| Formula | Space group | Theory | Remark | Result |
|---|---|---|---|---|
| copper(II) titanate | Pnma, orthorhombic | HSE | another spin order may be lower | net magnetic moment 1.0 μB per formula unit |
| SnTiZn | P63/mmc, hexagonal | r²SCAN+D3(BJ)-ATM | another spin order may be lower | total magnetic moment 1.01 μB/formula unit |
| EuO6Ta2 | P-31m, trigonal | GGA-PBE | - | net moment per formula unit 7.00 μB |
| diruthenium trisilicide | I4/mmm, tetragonal | GGA-PBEsol | another spin order may be lower | magnetic moment 0.57 μB/formula unit |
| TaMnNi5Rh | Pmmm | r²SCAN | another spin order may be lower | magnetic moment per formula unit 5.39 μB |
| Ca2NiSi | R3m, rhombohedral | r²SCAN | - | total spin moment per formula unit 0.00 μB |
| CoN2Ta | R-3m, rhombohedral | r²SCAN | the magnetic order is undecided | total spin moment per formula unit 0.00 μB |
| LaOs3IrAs12 | R-3 | r²SCAN | - | total spin moment per formula unit 0.00 μB |
| MgVI4 | R-3m | LDA (VWN) | - | net magnetic moment 3.0 μB per formula unit |
| MgIn2S4 | Fd-3m | r²SCAN+rVV10 | - | total spin moment 0.00 μB per formula unit |
| SiCH6Br2 | Cm, monoclinic | r²SCAN+D4 | - | magnetic moment 0.00 μB per formula unit |
| S6Se2Ti3V | P3m1, trigonal | rVV10 | another spin order may be lower | total spin moment 0.85 μB/formula unit |